First-principles data

Ga2SiSe (I-42d) | SevenNet-l3i5 (machine-learned potential) | volume of the unit cell (16 atoms): 395.0 Å³
Hf4CP (I41md) | SevenNet-0 (machine-learned potential) | volume of the unit cell: 461.2 Å³ | number of formula units Z: 4
SrFe2O4 (I-4) | r2SCAN+U | volume of the unit cell: 223.3 Å³ | number of atoms in the cell: 14
Zr3Bi (Pm-3m) | r2SCAN meta-GGA | volume of the unit cell (Z = 1): 91.96 Å³
CaZnSi (P6_3/mmc) | DFT (PBEsol) | volume of the unit cell (Z = 2): 122.2 Å³ | volume per atom: 20.36 Å³
NaMgTlF4 (I4mm) | optB88-vdW | volume of the unit cell (14 atoms): 216.1 Å³
In2Bi2Se5 (P-3m1) | SCAN+rVV10 | volume of the unit cell (9 atoms): 244.6 Å³
Rb3ErV2O8 (P-3m1) | r2SCAN meta-GGA (remark: not the ground state) | volume of the unit cell: 243.5 Å³ | number of formula units Z: 1
KNaSnF6 (P312) | r2SCAN+SOC | volume of the unit cell (Z = 1): 155.3 Å³
Ba2Pd2Ag (C2/c) | DFT-LDA | volume of the unit cell: 492.1 Å³ | number of formula units Z: 4
ScCoC2 (Amm2) | PET-OMAD-S (machine-learned potential) | volume of the unit cell (8 atoms): 81.12 Å³
half-Heusler HfPtSn | r2SCAN meta-GGA | volume of the unit cell (Z = 4): 255.4 Å³ | volume per atom: 21.28 Å³
Cu3In (Fm-3m) | HISS | volume of the unit cell (Z = 4): 227.5 Å³
RbCd4As3 (R-3m) | r2SCAN+rVV10 | volume of the unit cell (hexagonal axes): 641.0 Å³ | number of formula units Z: 3
ThSnNSeI (Pmmn) | HSE06 hybrid DFT | volume of the unit cell (10 atoms): 289.4 Å³
BaAl2O4 (I4_1/a) | HISS+SOC | volume of the unit cell (Z = 4): 363.2 Å³
Ti4C3N (Pm-3m) | r2SCAN meta-GGA | volume of the unit cell: 79.56 Å³ | number of atoms in the cell: 8 | volume per atom: 9.945 Å³
PtNiCu2 (I4/mmm) | vdW-DF2 | volume of the unit cell (8 atoms): 111.7 Å³
Ba2(BH4)P (R3m) | r2SCAN meta-GGA | volume of the unit cell (hexagonal axes, 24 atoms): 449.5 Å³
NbW4Si3C8 (P3m1) | r2SCAN meta-GGA | volume of the unit cell (16 atoms): 193.1 Å³ | volume per atom: 12.07 Å³
InRhF6 (R-3) | r2SCAN0 | volume of the unit cell (hexagonal axes, 24 atoms): 314.2 Å³ | volume per atom: 13.09 Å³
CdHgS2 (R3m) | r2SCAN+rVV10 | volume of the unit cell (hexagonal axes): 282.9 Å³ | number of formula units Z: 3
CaSi3Ge (Fmm2) | DFT (PBEsol) | volume of the unit cell (Z = 4): 378.6 Å³
LaAg3Si2 (Cmmm) | HSE06 hybrid DFT | volume of the unit cell: 234.5 Å³ | number of formula units Z: 2
Sr3PbSeS3 (P4/mmm) | r2SCAN+rVV10 | volume of the unit cell (8 atoms): 222.2 Å³
ScNiP (Pnma) | DFT-LDA | volume of the unit cell (12 atoms): 158.6 Å³ | volume per atom: 13.22 Å³
Zn2SiO4 (I-42d) | r2SCAN meta-GGA | volume of the unit cell: 317.8 Å³ | number of atoms in the cell: 28
PtNi (R-3m) | DFT (PBEsol) | volume of the unit cell (hexagonal axes, Z = 3): 78.05 Å³ | volume per atom: 13.01 Å³
SrGa2B2O7 (R32) | MACE-MPA-0 (machine-learned potential) | volume of the unit cell (hexagonal axes, 36 atoms): 544.7 Å³
Rb2MgH4 (I4/mmm) | SevenNet-0 (machine-learned potential) | volume of the unit cell (14 atoms): 253.9 Å³
MoW2Sn6 (C222) | PET-OMAD-S (machine-learned potential) | volume of the unit cell: 343.8 Å³ | number of atoms in the cell: 18
CeTe3 (Cmcm) | r2SCAN meta-GGA | volume of the unit cell: 518.9 Å³ | number of formula units Z: 4